{"compound": "CdAs₄", "space_group": "P2₁/c", "method": "r2SCAN+rVV10", "modulus of rigidity [GPa]": 22, "Young's modulus of elasticity [GPa]": 58}
{"compound": "LaNbS₄", "space_group": "I4₁/a", "method": "TM", "harmonic average of the effective mass of holes over crystal directions [mₑ]": 1.107}
{"compound": "W₀.₈₇₂Sn₀.₁₂₈S₂", "space_group": "R3m", "system": "random-alloy phase", "method": "r2SCAN+rVV10", "remark": "The semilocal gap was 0.05 eV narrower at other k-points than at the end members' valleys, so the gap is too wide by about that", "⟨dNN(W–S)⟩ [Å]": 2.42, "⟨dNN(Sn–S)⟩ [Å]": 2.56}
{"compound": "Pt₅TlSi", "space_group": "P4/mmm", "method": "PBEsol + SOC", "electrical resistivity along the a axis at 300 K [μΩ·cm]": 23, "c-axis resistivity at 300 K [μΩ·cm]": 43}
{"compound": "Rb5CuP2", "space_group": "R-3m", "method": "r2SCAN+rVV10", "distance to the convex hull [meV atom⁻¹]": 0.0, "E_coh [eV per atom]": 2.28, "theoretical density [g/cm³]": 3.61}
{"compound": "Ir(111) coating on Al₂SiO₅(101)", "method": "r2SCAN+rVV10", "interfacial distance [Å]": 1.92}
{"compound": "HfMnAs2", "space_group": "P-6m2", "method": "r2SCAN", "Hf 5d contribution to N(EF) in states per eV per Hf atom": 0.70, "Mn 3d contribution to N(EF) in states per eV per Mn atom": 0.46, "As 4s contribution to N(EF) in states per eV per As atom": 0.023, "As 4p contribution to N(EF) in states per eV per As atom": 0.28}
{"compound": "BaCaMgAu₂", "space_group": "I4̄m2", "method": "r2SCAN", "width of the hyperbolic frequency range [eV]": 0.00, "⟨ε2^inter⟩ (800–2500 nm)": 35}